Computed values

ε-In2S3 by r²SCAN → vib. entropy (50 K) 18.5 J/(mol K), vib. entropy (100 K) 54.0 J/(mol K), vib. entropy (200 K) 116.5 J/(mol K), vib. entropy (298 K) 160.5 J/(mol K), vib. entropy (600 K) 244.0 J/(mol K), vib. entropy (1000 K) 306.5 J/(mol K); vs measured: In2S3 (I41/amd): standard entropy = 163.6 J/(mol K) (298.15 K)